Calculated properties

crystal & symmetry & method & result \\
\hline
YFeIrSi2 & I-4m2 & SevenNet-l3i5 (machine-learned potential) & cell volume 159.3 Å³; number of formula units Z 2 \\
TaWCrC & P3m1, #156 & MACE-MPA-0 (machine-learned potential) & unit cell volume (16 atoms) 212.5 Å³ \\
Na2CuO2 & Immm, #71 & DFT (r2SCAN) & unit cell volume (10 atoms) 129.2 Å³ \\
Li3CoFeO5 & C2/m, #12 & r2SCAN+U & cell volume V 331.2 Å³; number of atoms in the cell 40; volume per atom 8.280 Å³ \\